| Crystal | Symmetry | Functional | Transition temperature T<sub>c</sub> calculated with μ* set to 0.10 [K] | Transition temperature T<sub>c</sub> calculated with μ* set to 0.16 [K] |
|---|---|---|---|---|
| TiHf<sub>2</sub>N | Immm | r2SCAN | 0.19 | 0.00 |
| pyrite-type CuTe<sub>2</sub> | - | r2SCAN | 2.3 | 1.0 |
| Sc<sub>2</sub>SbSe | Pmmn | PBEsol + spin-orbit coupling | 0.00 | 0.00 |
| Cu7Si | Fm-3m | r2SCAN | 0.00 | 0.00 |
| ZrGeSb | P4/nmm | r2SCAN | 0.44 | 0.00 |
| Al<sub>5</sub>Ni<sub>2</sub>La | Immm | r2SCAN | 0.00 | 0.00 |
| Pt<sub>3</sub>Ta | Pmmn | PBEsol + spin-orbit coupling | 0.39 | 0.00 |